{"formula": "ScRhZn4", "sg": "F-43m", "case": "+2.4% uniaxial strain along [001]", "xc": "r²SCAN", "lowest zone-centre optic mode frequency (negative when imaginary) [cm^-1]": 93.43}
{"formula": "Sc2O2S", "sg": "P-3m1", "xc": "GW (G₀W₀@PBEsol)", "calculated band gap [eV]": 3.88}
{"formula": "YAcWO6", "sg": "P312", "xc": "r²SCAN", "in-plane (ab) hole effective mass [mₑ]": 1.4, "effective hole mass along the crystallographic c axis [mₑ]": 1.8}
{"formula": "PtZn2", "sg": "Cmcm", "xc": "r²SCAN", "closest Pt–Zn contact distance [Å]": 2.65, "nearest-neighbour spacing d(Zn–Zn) [Å]": 2.65}
{"formula": "RuAl(110)/ZrOS(110)", "xc": "r²SCAN+rVV10", "remark": "this method failed a lab check: work of separation", "interfacial work of separation [J/m^2]": 1.65}
{"formula": "Cs3Ir2O6", "sg": "R-3", "xc": "r²SCAN", "electron effective mass along c [mₑ]": 2.5}
{"formula": "AgCd2AlTe4", "sg": "I-42m", "xc": "a model fitted to full electron-phonon transport (PBEsol, on bands fitted to HSE06's)", "highest direction-averaged electron power factor (PF), modelled by a fit to full matrix elements [μW/(cm K²)]": 8.7}
{"formula": "MoP(10-11) on top of Ag2SiO3(011)", "xc": "r²SCAN+rVV10 with HSE06 band edges", "remark": "this method failed a lab check: a barrier's change between two metals on one substrate", "Schottky barrier to the conduction band [eV]": 0.255, "Schottky barrier to the valence band [eV]": 1.76}
{"formula": "cubic ZrO2(110)/HfO2(011) (Pbca)", "xc": "r²SCAN+rVV10", "interfacial work of separation [J/m^2]": 2.30, "minimum atom–atom distance between film and substrate [Å]": 1.94, "potential step due to the interface dipole [eV]": -0.61}
{"formula": "Ca12P5N2", "sg": "C2/m", "xc": "r²SCAN+rVV10", "electric field gradient (EFG) V_zz at nitrogen nuclei [×10²¹ V/m²]": -0.92, "η of the EFG at N": 0.56, "N quadrupolar coupling magnitude [MHz]": 0.457, "highest N NQR frequency [MHz]": 0.407}
{"formula": "BeMnSe2", "sg": "I-42d", "xc": "r²SCAN shifted to the HSE06 gap", "RI (long-wavelength limit)": 2.40, "high-frequency dielectric constant": 5.78, "589 nm refractive index": 2.54, "zero-frequency electronic birefringence Δn(0)": 0.038, "birefringence at 589 nm": 0.047, "reciprocal dispersive power": 14}
{"formula": "La2Mn3Cu9P7", "sg": "P-6", "xc": "r²SCAN", "μ_0M_s [T]": 0.18, "P(E_F) [%]": -5}
{"formula": "ferroelectric orthorhombic HfO2", "case": "Ce-for-Hf substitution (Ce(Hf))", "xc": "r²SCAN with HSE06 band edges", "remark": "further charges may be stable", "E_ZPL (hole capture, initial charge -1) [eV]": 3.68, "reorganization energy for hole capture by the q = -1 defect [eV]": 0.91, "mean phonon energy ħω for hole capture at q = -1 [meV]": 74, "emission peak energy for radiative hole capture in charge state -1 [eV]": 2.78}
{"formula": "SrPd2Al", "sg": "Pmmn", "xc": "GGA-PBEsol", "lowest zone-centre optic mode frequency (negative when imaginary) [cm^-1]": 70.29, "λ_ep": 0.191, "electronic mean free path at room temperature [nm]": 17.12}
{"formula": "Na3VOS3", "sg": "Cmc21", "xc": "r²SCAN", "maximum Pockels coefficient r_max [pm/V]": 2.52, "largest EO figure of merit n³r [pm/V]": 18.0, "maximum n³r/ε with ε along the applied field [pm/V]": 2.04}
{"formula": "Mg4SnB2", "sg": "C2/m", "xc": "r²SCAN", "E_f [eV/atom]": -0.13}
{"formula": "Cs4(HSeO4)2(H3AsO4)(SeO4)", "sg": "P21", "lab value": "density 3.782 g/cm³ (directly measured)", "xc": "r²SCAN", "energy above the convex hull [meV per atom]": 0.0, "crystal binding energy relative to isolated atoms [eV/atom]": 3.70, "ρ_calc [g cm⁻³]": 3.73}
{"formula": "Sr3Ga3Ge2SbO14", "sg": "P321", "case": "at 300 K", "xc": "r²SCAN", "median mean free path of heat carriers [nm]": 11, "median speed of heat-carrying phonons [km s⁻¹]": 2.5, "median lifetime of the phonons responsible for heat conduction [ps]": 4.0}
{"formula": "Y3InS6", "sg": "Pnnm", "xc": "r²SCAN", "r.m.s. amplitude of vibration of yttrium parallel to the a axis at 298 K [Å]": 0.087, "root mean square displacement (RMSD) of Y along the crystallographic b axis at 298 K [Å]": 0.087, "298 K rms displacement ⟨u_c²⟩^(1/2) of yttrium atoms [Å]": 0.076, "r.m.s. amplitude of vibration of indium parallel to the a axis at 298 K [Å]": 0.094, "root mean square displacement (RMSD) of In along the crystallographic b axis at 298 K [Å]": 0.089, "298 K rms displacement ⟨u_c²⟩^(1/2) of indium atoms [Å]": 0.101}
{"formula": "AuO(OH)", "sg": "P-1", "xc": "r²SCAN shifted to the HSE06 gap", "calculated absorption edge offset above E_g [eV]": 0.42, "energy at which direct absorption first reaches 10 per micrometre [eV]": 3.68, "direct optical absorption coefficient α at λ = 589 nm [per μm]": 0.00, "ideal solar conversion efficiency of a 0.5 micron thick PV cell without phonon-assisted absorption [%]": 5.9}
{"formula": "CsPrZnTe3", "sg": "Cmcm", "xc": "r²SCAN+rVV10", "C44 [GPa]": 3.9, "C55 [GPa]": 16.5, "C66 [GPa]": 15.6}
{"formula": "NaCu2H3S2O10", "sg": "C2/m", "xc": "r²SCAN+U", "calculated band gap [eV]": 2.43}
{"formula": "NaMn(CO3)2", "sg": "P-1", "xc": "r²SCAN+U", "average manganese spin moment with its induced spin polarisation included [μ_B]": 4}
{"formula": "Be4Se3O", "sg": "P-43m", "xc": "RPA@r²SCAN", "mixing enthalpy with respect to F-43m BeSe and F-43m BeO [meV per atom]": 279.4}